First-principles data

In2GeSe (I-42d)
functional: HSE06+D3
total magnetic moment: 0.00 μB/formula unit

BSF (P-3m1)
functional: optB86b-vdW
total magnetic moment: 0.00 μB/formula unit